DFT results

crystal & symmetry & system & functional & remark & result \\
\hline
tetragonal Ag₂BeGeSe₄ & I-4 & germanium-on-selenium antisite & r2SCAN with HSE06 band edges & - & number of singly occupied orbitals in the +1 charge state 1; number of singly occupied orbitals in the 0 charge state 0.00; number of singly occupied orbitals in the -1 charge state 1 \\
cubic PoO₂ (polonium dioxide) & Fm-3m & nitrogen substituting for oxygen & r2SCAN with HSE06 band edges & - & number of singly occupied orbitals in the +3 charge state 2; number of singly occupied orbitals in the +2 charge state 1; number of singly occupied orbitals in the +1 charge state 0.00; number of singly occupied orbitals in the -1 charge state 0.00 \\
triclinic Mg₂B₂O₅ (magnesium pyroborate) & P-1 & germanium substituting for boron, lattice site 2i, frac. coords [0.16, 0.12, 0.83] & r2SCAN with HSE06 band edges & further charges may be stable & number of singly occupied orbitals in the +1 charge state 0.00; number of singly occupied orbitals in the 0 charge state 1; number of singly occupied orbitals in the -1 charge state 0.00 \\
hexagonal lanthanum oxide & P-3m1 & lanthanum self-interstitial & r2SCAN with HSE06 band edges & further charges may be stable & number of singly occupied orbitals in the +4 charge state 1; number of singly occupied orbitals in the +3 charge state 0.00; number of singly occupied orbitals in the +2 charge state 1; number of singly occupied orbitals in the +1 charge state 2 \\
monoclinic Bi₆HfO₈(PO₄)₂ & C2 & aluminum substituting for hafnium & r2SCAN with HSE06 band edges & - & number of singly occupied orbitals in the +1 charge state 0.00; number of singly occupied orbitals in the 0 charge state 1; number of singly occupied orbitals in the -1 charge state 0.00 \\
monoclinic K₃PaSn₂S₆ & C2/m & tin-on-potassium antisite, Wyckoff position 4g (0, 0.32, 0) & r2SCAN+rVV10 with HSE06 band edges & further charges may be stable & number of singly occupied orbitals in the +1 charge state 0.00; number of singly occupied orbitals in the 0 charge state 1 \\
α-germanium & - & chromium in an interstitial position & r2SCAN with HSE06 band edges & further charges may be stable & number of singly occupied orbitals in the +1 charge state 5 \\
Y3CuGeS7 & P63 & Y vacancy & r2SCAN with HSE06 band edges & - & number of singly occupied orbitals in the +3 charge state 0.00; number of singly occupied orbitals in the +1 charge state 0.00; number of singly occupied orbitals in the -1 charge state 0.00; number of singly occupied orbitals in the -2 charge state 1; number of singly occupied orbitals in the -3 charge state 0.00 \\
hexagonal InAlO₃ & P6₃/mmc & nitrogen substituting for oxygen, Wyckoff 4f, x = 1/3, y = 2/3, z = 0.09 & r2SCAN with HSE06 band edges & - & number of singly occupied orbitals in the +2 charge state 1; number of singly occupied orbitals in the +1 charge state 2; number of singly occupied orbitals in the 0 charge state 1; number of singly occupied orbitals in the -1 charge state 0.00 \\
tetragonal Ba₃Hf₂O₇ & I4/mmm & oxygen vacancy defect, Wyckoff position 2b at (0, 0, 0.5) & r2SCAN with HSE06 band edges & further charges may be stable & number of singly occupied orbitals in the +2 charge state 0.00; number of singly occupied orbitals in the +1 charge state 1; number of singly occupied orbitals in the 0 charge state 0.00 \\
monoclinic La₂Zr₂O₇ (lanthanum zirconate) & C2/m & aluminum substituting for zirconium & r2SCAN with HSE06 band edges & further charges may be stable & number of singly occupied orbitals in the +2 charge state 1; number of singly occupied orbitals in the +1 charge state 0.00; number of singly occupied orbitals in the -1 charge state 0.00 \\
Mg2C3 & Pnnm & Si on C's site, site 4g at 0.21 0.88 0 & r2SCAN with HSE06 band edges & - & number of singly occupied orbitals in the +1 charge state 1; number of singly occupied orbitals in the 0 charge state 0.00 \\
orthorhombic MgMoTeO₆ (magnesium telluromolybdate) & P2₁2₁2 & oxygen vacancy defect, crystallographic site 4c, frac. coords. [0.15, 0.28, 0.57] & r2SCAN+rVV10 with HSE06 band edges & further charges may be stable & number of singly occupied orbitals in the +2 charge state 0.00; number of singly occupied orbitals in the +1 charge state 1; number of singly occupied orbitals in the -2 charge state 0.00 \\
rhombohedral barium titanate & - & ruthenium substituting for titanium & r2SCAN with HSE06 band edges & further charges may be stable & number of singly occupied orbitals in the -2 charge state 0.00 \\
orthorhombic Sn₂O(CN₂) (tin(II) oxide carbodiimide) & Pccn & nitrogen-on-oxygen antisite & r2SCAN with HSE06 band edges & further charges may be stable & number of singly occupied orbitals in the 0 charge state 1; number of singly occupied orbitals in the -1 charge state 0.00 \\
monoclinic Ca₃ZrSi₂O₉ & P2₁/c & lithium substituting for calcium, atomic position 4e: 0.36, 0.08, 0.39 & r2SCAN with HSE06 band edges & further charges may be stable & number of singly occupied orbitals in the 0 charge state 1; number of singly occupied orbitals in the -1 charge state 0.00 \\
orthorhombic Cd₂GeP₄ & Pnma & germanium vacancy defect & r2SCAN with HSE06 band edges & further charges may be stable & number of singly occupied orbitals in the +2 charge state 0.00; number of singly occupied orbitals in the 0 charge state 0.00; number of singly occupied orbitals in the -1 charge state 1; number of singly occupied orbitals in the -2 charge state 0.00 \\
orthorhombic Ba₂Ge₂Te₅ & Pna2₁ & arsenic substituting for tellurium, 4a site at (0.06, 0.68, 0.95) & r2SCAN+rVV10 with HSE06 band edges & - & number of singly occupied orbitals in the 0 charge state 1; number of singly occupied orbitals in the -1 charge state 0.00 \\
LiTiF5 & C2/c & interstitial F & r2SCAN with HSE06 band edges & - & number of singly occupied orbitals in the +1 charge state 0.00; number of singly occupied orbitals in the 0 charge state 1; number of singly occupied orbitals in the -1 charge state 0.00 \\
BaSi2O5 & C2/c & K on Ba's site, site 8f at 0.16 0.45 0.44 & r2SCAN with HSE06 band edges & further charges may be stable & number of singly occupied orbitals in the 0 charge state 1; number of singly occupied orbitals in the -1 charge state 0.00 \\
orthorhombic CsBF₄ (cesium tetrafluoroborate) & Pnma & fluorine vacancy defect, crystallographic site 4c, frac. coords. [0.4, 0.25, 0.84] & r2SCAN with HSE06 band edges & - & number of singly occupied orbitals in the +1 charge state 0.00; number of singly occupied orbitals in the 0 charge state 1; number of singly occupied orbitals in the -1 charge state 0.00 \\
triclinic Cd(CH₄N₂S)₂(SCN)₂·2H₂O & P-1 & nitrogen vacancy defect, lattice site 2i, frac. coords [0.31, 0.15, 0.08] & r2SCAN+rVV10 with HSE06 band edges & - & number of singly occupied orbitals in the +1 charge state 0.00; number of singly occupied orbitals in the 0 charge state 1; number of singly occupied orbitals in the -1 charge state 0.00; number of singly occupied orbitals in the -2 charge state 1; number of singly occupied orbitals in the -3 charge state 0.00 \\
La4Al2O9 & P21/c & Mg on Al's site, site 4e at 0.15 0.19 0.62 & r2SCAN with HSE06 band edges & further charges may be stable & number of singly occupied orbitals in the 0 charge state 1; number of singly occupied orbitals in the -1 charge state 0.00 \\
monoclinic SrTiSiO₅ & C2/c & lithium substituting for strontium & r2SCAN with HSE06 band edges & - & number of singly occupied orbitals in the +2 charge state 1; number of singly occupied orbitals in the +1 charge state 0.00; number of singly occupied orbitals in the 0 charge state 1; number of singly occupied orbitals in the -1 charge state 0.00 \\